Computed values

Q: What does r2SCAN+SOC give for free carriers (electrons) in K$_2$SO$_3$ (P$\bar{3}$m1, #164)?
A: The Seebeck coefficient at 900 K (doping 1e+18 per cm³) is -790 μV/K, the Seebeck coefficient at 900 K (doping 1e+19 per cm³) is -592 μV/K, the Seebeck coefficient at 900 K (doping 1e+20 per cm³) is -394 μV/K and the Seebeck coefficient at 900 K (doping 1e+21 per cm³) is -197 μV/K.

Q: What does HSE06+SOC give for free carriers (electrons) in LaSiP$_3$ (P2$_1$/c, #14)?
A: The Seebeck coefficient at 900 K (doping 1e+18 per cm³) is -623 μV/K, the Seebeck coefficient at 900 K (doping 1e+19 per cm³) is -432 μV/K, the Seebeck coefficient at 900 K (doping 1e+20 per cm³) is -255 μV/K and the Seebeck coefficient at 900 K (doping 1e+21 per cm³) is -128 μV/K.

Q: What does r2SCAN+SOC give for holes in perovskite SrHfS3 (Pnma)?
A: The Seebeck coefficient at 900 K (doping 1e+18 per cm³) is 693 μV/K, the Seebeck coefficient at 900 K (doping 1e+19 per cm³) is 495 μV/K, the Seebeck coefficient at 900 K (doping 1e+20 per cm³) is 305 μV/K and the Seebeck coefficient at 900 K (doping 1e+21 per cm³) is 156 μV/K.

Task: estimate the r2SCAN+SOC result for mobile holes (h⁺) in delafossite SmCuO$_2$.
Answer: Seebeck coefficient at 900 K (doping 1e+18 per cm³) 923 μV/K, Seebeck coefficient at 900 K (doping 1e+19 per cm³) 724 μV/K, Seebeck coefficient at 900 K (doping 1e+20 per cm³) 526 μV/K and Seebeck coefficient at 900 K (doping 1e+21 per cm³) 330 μV/K

Task: estimate the HSE06+SOC result for free carriers (electrons) in Ba$_4$Bi$_2$O$_9$ (P$\bar{1}$, #2).
Answer: Seebeck coefficient at 900 K (doping 1e+18 per cm³) -618 μV/K, Seebeck coefficient at 900 K (doping 1e+19 per cm³) -421 μV/K, Seebeck coefficient at 900 K (doping 1e+20 per cm³) -229 μV/K and Seebeck coefficient at 900 K (doping 1e+21 per cm³) -65 μV/K

Task: estimate the r2SCAN+SOC result for free carriers (electrons) in Sr$_2$Zn$_2$As$_3$ (C2/m, #12) (remark: The undoped crystal's own electrons and holes change the coefficient by 10 μV/K or more up to 10¹⁹ per cm³ at 600 K and up to 10²⁰ at 900 K, and the second set's often at heavier doping and lower temperature too. Those values hang on the gap, and on giving electrons and holes the same relaxation time. r2SCAN usually makes a gap too narrow. HSE06 gives these bands a gap of 0.65 eV).
Answer: Seebeck coefficient at 900 K (doping 1e+19 per cm³) -100 μV/K, Seebeck coefficient at 900 K (doping 1e+20 per cm³) -184 μV/K and Seebeck coefficient at 900 K (doping 1e+21 per cm³) -45 μV/K

Q: What does r2SCAN+SOC give for mobile holes (h⁺) in LaYO$_2$Se (P2$_1$/m, #11)?
A: The Seebeck coefficient at 900 K (doping 1e+18 per cm³) is 683 μV/K, the Seebeck coefficient at 900 K (doping 1e+19 per cm³) is 485 μV/K, the Seebeck coefficient at 900 K (doping 1e+20 per cm³) is 289 μV/K and the Seebeck coefficient at 900 K (doping 1e+21 per cm³) is 114 μV/K.

Task: estimate the HSE06+SOC result for mobile holes (h⁺) in LiSbO$_3$ (Pnna, #52).
Answer: Seebeck coefficient at 900 K (doping 1e+18 per cm³) 777 μV/K, Seebeck coefficient at 900 K (doping 1e+19 per cm³) 579 μV/K, Seebeck coefficient at 900 K (doping 1e+20 per cm³) 381 μV/K and Seebeck coefficient at 900 K (doping 1e+21 per cm³) 190 μV/K

Task: estimate the r2SCAN+SOC result for mobile holes (h⁺) in ordered Bi$_2$Se$_{2.5}$S$_{0.5}$ (C2/m, #12) (remark: The undoped crystal's own electrons and holes change the coefficient by 10 μV/K or more up to 10²⁰ per cm³ at 300 K, up to 10²¹ at 600 K and up to 10²¹ at 900 K, and the second set's often at heavier doping and lower temperature too. Those values, of which some even have their sign reversed, hang on the overlap, and on giving electrons and holes the same relaxation time. r2SCAN can close a real gap. HSE06 gives these bands a gap of 0.07 eV).
Answer: Seebeck coefficient at 900 K (doping 1e+18 per cm³) -74 μV/K, Seebeck coefficient at 900 K (doping 1e+19 per cm³) -72 μV/K, Seebeck coefficient at 900 K (doping 1e+20 per cm³) -50 μV/K and Seebeck coefficient at 900 K (doping 1e+21 per cm³) 97 μV/K

Q: What does HSE06+SOC give for mobile holes (h⁺) in ordered Ba$_{0.2}$Ca$_{0.8}$Te (C2/m, #12)?
A: The Seebeck coefficient at 900 K (doping 1e+18 per cm³) is 596 μV/K, the Seebeck coefficient at 900 K (doping 1e+19 per cm³) is 399 μV/K, the Seebeck coefficient at 900 K (doping 1e+20 per cm³) is 209 μV/K and the Seebeck coefficient at 900 K (doping 1e+21 per cm³) is 65 μV/K.

Q: What does r2SCAN+SOC give for mobile holes (h⁺) in CsTbS$_2$ (P6$_3$/mmc, #194)?
A: The Seebeck coefficient at 900 K (doping 1e+18 per cm³) is 754 μV/K, the Seebeck coefficient at 900 K (doping 1e+19 per cm³) is 556 μV/K, the Seebeck coefficient at 900 K (doping 1e+20 per cm³) is 360 μV/K and the Seebeck coefficient at 900 K (doping 1e+21 per cm³) is 184 μV/K.

Q: What does r2SCAN+SOC give for mobile holes (h⁺) in ordered BaSe$_{0.8}$S$_{0.2}$ (Immm, #71)?
A: The Seebeck coefficient at 900 K (doping 1e+18 per cm³) is 740 μV/K, the Seebeck coefficient at 900 K (doping 1e+19 per cm³) is 542 μV/K, the Seebeck coefficient at 900 K (doping 1e+20 per cm³) is 347 μV/K and the Seebeck coefficient at 900 K (doping 1e+21 per cm³) is 171 μV/K.

Task: estimate the HSE06+SOC result for mobile holes (h⁺) in YbPo (Fm$\bar{3}$m, #225).
Answer: Seebeck coefficient at 900 K (doping 1e+19 per cm³) 236 μV/K

Task: estimate the HSE06+SOC result for free carriers (electrons) in FeSi$_4$P$_4$ (P1, #1).
Answer: Seebeck coefficient at 900 K (doping 1e+18 per cm³) -650 μV/K, Seebeck coefficient at 900 K (doping 1e+19 per cm³) -452 μV/K, Seebeck coefficient at 900 K (doping 1e+20 per cm³) -262 μV/K and Seebeck coefficient at 900 K (doping 1e+21 per cm³) -109 μV/K

Task: estimate the r2SCAN+SOC result for mobile holes (h⁺) in SiAs$_2$Te$_4$ (R$\bar{3}$m, #166) (remark: The undoped crystal's own electrons and holes change the coefficient by 10 μV/K or more up to 10²⁰ per cm³ at 300 K, up to 10²⁰ at 600 K and up to 10²¹ at 900 K, and the second set's often at heavier doping and lower temperature too. Those values, of which some even have their sign reversed, hang on the overlap, and on giving electrons and holes the same relaxation time. r2SCAN can close a real gap. HSE06 gives these bands a gap of 0.02 eV).
Answer: Seebeck coefficient at 900 K (doping 1e+18 per cm³) -21 μV/K, Seebeck coefficient at 900 K (doping 1e+20 per cm³) 18 μV/K and Seebeck coefficient at 900 K (doping 1e+21 per cm³) 81 μV/K

Q: What does HSE06+SOC give for free carriers (electrons) in Ba$_3$ZnNb$_2$O$_9$ (P$\bar{3}$m1, #164)?
A: The Seebeck coefficient at 900 K (doping 1e+18 per cm³) is -766 μV/K, the Seebeck coefficient at 900 K (doping 1e+19 per cm³) is -568 μV/K, the Seebeck coefficient at 900 K (doping 1e+20 per cm³) is -374 μV/K and the Seebeck coefficient at 900 K (doping 1e+21 per cm³) is -195 μV/K.

Q: What does HSE06+SOC give for free carriers (electrons) in KMgBi (P4/nmm, #129)?
A: The Seebeck coefficient at 900 K (doping 1e+18 per cm³) is -221 μV/K and the Seebeck coefficient at 900 K (doping 1e+19 per cm³) is -148 μV/K.

Q: What does r2SCAN+SOC give for free carriers (electrons) in MgRuSn$_4$ (I4/mcm, #140) (remark: The undoped crystal's own electrons and holes change the coefficient by 10 μV/K or more up to 10²¹ per cm³ at 300 K, up to 10²¹ at 600 K and up to 10²¹ at 900 K, and the second set's often at heavier doping and lower temperature too. Those values hang on the overlap, and on giving electrons and holes the same relaxation time. HSE06 gives these bands no gap)?
A: The Seebeck coefficient at 900 K (doping 1e+18 per cm³) is -1 μV/K, the Seebeck coefficient at 900 K (doping 1e+19 per cm³) is -1 μV/K, the Seebeck coefficient at 900 K (doping 1e+20 per cm³) is -3 μV/K and the Seebeck coefficient at 900 K (doping 1e+21 per cm³) is -20 μV/K.

Q: What does r2SCAN+SOC give for free carriers (electrons) in Ag$_2$PtF$_6$ (R$\bar{3}$, #148) (remark: The electrons are so heavy that they may hop rather than move in bands, which the calculation assumes)?
A: The Seebeck coefficient at 900 K (doping 1e+18 per cm³) is -846 μV/K, the Seebeck coefficient at 900 K (doping 1e+19 per cm³) is -648 μV/K, the Seebeck coefficient at 900 K (doping 1e+20 per cm³) is -449 μV/K and the Seebeck coefficient at 900 K (doping 1e+21 per cm³) is -249 μV/K.

Task: estimate the HSE06+SOC result for mobile holes (h⁺) in ZnC$_4$N$_6$ (Pnma, #62) (remark: The holes are so heavy that they may hop rather than move in bands, which the calculation assumes).
Answer: Seebeck coefficient at 900 K (doping 1e+18 per cm³) 859 μV/K, Seebeck coefficient at 900 K (doping 1e+19 per cm³) 661 μV/K, Seebeck coefficient at 900 K (doping 1e+20 per cm³) 462 μV/K and Seebeck coefficient at 900 K (doping 1e+21 per cm³) 262 μV/K

Task: estimate the r2SCAN+SOC result for free carriers (electrons) in AgCuHgSnTe$_4$ (I$\bar{4}$, #82) (remark: The undoped crystal's own electrons and holes change the coefficient by 10 μV/K or more up to 10¹⁹ per cm³ at 300 K, up to 10²⁰ at 600 K and up to 10²⁰ at 900 K, and the second set's often at heavier doping and lower temperature too. Those values hang on the overlap, and on giving electrons and holes the same relaxation time. r2SCAN can close a real gap. HSE06 gives these bands a gap of 0.11 eV).
Answer: Seebeck coefficient at 900 K (doping 1e+18 per cm³) -33 μV/K, Seebeck coefficient at 900 K (doping 1e+19 per cm³) -38 μV/K, Seebeck coefficient at 900 K (doping 1e+20 per cm³) -74 μV/K and Seebeck coefficient at 900 K (doping 1e+21 per cm³) -46 μV/K

Task: estimate the HSE06+SOC result for free carriers (electrons) in CsLuW$_2$O$_8$ (P2/c, #13) (remark: The electrons are so heavy that they may hop rather than move in bands, which the calculation assumes).
Answer: Seebeck coefficient at 900 K (doping 1e+18 per cm³) -770 μV/K, Seebeck coefficient at 900 K (doping 1e+19 per cm³) -572 μV/K, Seebeck coefficient at 900 K (doping 1e+20 per cm³) -373 μV/K and Seebeck coefficient at 900 K (doping 1e+21 per cm³) -169 μV/K

Task: estimate the r2SCAN+SOC result for holes in YAlTeO6 (P-31c).
Answer: Seebeck coefficient at 900 K (doping 1e+18 per cm³) 896 μV/K, Seebeck coefficient at 900 K (doping 1e+19 per cm³) 698 μV/K, Seebeck coefficient at 900 K (doping 1e+20 per cm³) 500 μV/K and Seebeck coefficient at 900 K (doping 1e+21 per cm³) 303 μV/K

Task: estimate the r2SCAN+SOC result for free carriers (electrons) in SrYAgTe$_2$Se (Cmcm, #63) (remark: The undoped crystal's own electrons and holes change the coefficient by 10 μV/K or more up to 10¹⁸ per cm³ at 900 K, and the second set's often at heavier doping and lower temperature too. Those values hang on the gap, and on giving electrons and holes the same relaxation time. r2SCAN usually makes a gap too narrow. HSE06 gives these bands a gap of 1.37 eV).
Answer: Seebeck coefficient at 900 K (doping 1e+18 per cm³) -583 μV/K, Seebeck coefficient at 900 K (doping 1e+19 per cm³) -397 μV/K, Seebeck coefficient at 900 K (doping 1e+20 per cm³) -211 μV/K and Seebeck coefficient at 900 K (doping 1e+21 per cm³) -74 μV/K

Task: estimate the HSE06+SOC result for electrons in BiGeTe3 (P-31m).
Answer: Seebeck coefficient at 900 K (doping 1e+18 per cm³) -80 μV/K, Seebeck coefficient at 900 K (doping 1e+19 per cm³) -153 μV/K and Seebeck coefficient at 900 K (doping 1e+20 per cm³) -139 μV/K

Q: What does r2SCAN+SOC give for holes in Ba8PtSi2O14 (C2/m) (remark: The holes are so heavy that they may hop rather than move in bands, which the calculation assumes)?
A: The Seebeck coefficient at 900 K (doping 1e+18 per cm³) is 745 μV/K, the Seebeck coefficient at 900 K (doping 1e+19 per cm³) is 546 μV/K, the Seebeck coefficient at 900 K (doping 1e+20 per cm³) is 347 μV/K and the Seebeck coefficient at 900 K (doping 1e+21 per cm³) is 138 μV/K.

Q: What does HSE06+SOC give for electrons in Sb2Se3 (P21/m)?
A: The Seebeck coefficient at 900 K (doping 1e+19 per cm³) is -283 μV/K, the Seebeck coefficient at 900 K (doping 1e+20 per cm³) is -184 μV/K and the Seebeck coefficient at 900 K (doping 1e+21 per cm³) is -91 μV/K.

Task: estimate the HSE06+SOC result for mobile holes (h⁺) in SrZrO$_3$ (Cmcm, #63).
Answer: Seebeck coefficient at 900 K (doping 1e+18 per cm³) 848 μV/K, Seebeck coefficient at 900 K (doping 1e+19 per cm³) 650 μV/K, Seebeck coefficient at 900 K (doping 1e+20 per cm³) 452 μV/K and Seebeck coefficient at 900 K (doping 1e+21 per cm³) 260 μV/K

Task: estimate the r2SCAN+SOC result for free carriers (electrons) in orthorhombic Y$_2$W$_3$O$_{12}$.
Answer: Seebeck coefficient at 900 K (doping 1e+18 per cm³) -724 μV/K, Seebeck coefficient at 900 K (doping 1e+19 per cm³) -525 μV/K, Seebeck coefficient at 900 K (doping 1e+20 per cm³) -327 μV/K and Seebeck coefficient at 900 K (doping 1e+21 per cm³) -133 μV/K

Task: estimate the HSE06+SOC result for mobile holes (h⁺) in CuScOSe (P4/nmm, #129).
Answer: Seebeck coefficient at 900 K (doping 1e+18 per cm³) 753 μV/K, Seebeck coefficient at 900 K (doping 1e+19 per cm³) 554 μV/K, Seebeck coefficient at 900 K (doping 1e+20 per cm³) 357 μV/K and Seebeck coefficient at 900 K (doping 1e+21 per cm³) 167 μV/K

Task: estimate the r2SCAN+SOC result for mobile holes (h⁺) in MgGa$_2$Se$_2$S$_2$ (R$\bar{3}$m, #166).
Answer: Seebeck coefficient at 900 K (doping 1e+18 per cm³) 785 μV/K, Seebeck coefficient at 900 K (doping 1e+19 per cm³) 587 μV/K, Seebeck coefficient at 900 K (doping 1e+20 per cm³) 389 μV/K and Seebeck coefficient at 900 K (doping 1e+21 per cm³) 193 μV/K

Task: estimate the HSE06+SOC result for free carriers (electrons) in alpha-SrCN$_2$.
Answer: Seebeck coefficient at 900 K (doping 1e+18 per cm³) -586 μV/K, Seebeck coefficient at 900 K (doping 1e+19 per cm³) -388 μV/K, Seebeck coefficient at 900 K (doping 1e+20 per cm³) -198 μV/K and Seebeck coefficient at 900 K (doping 1e+21 per cm³) -60 μV/K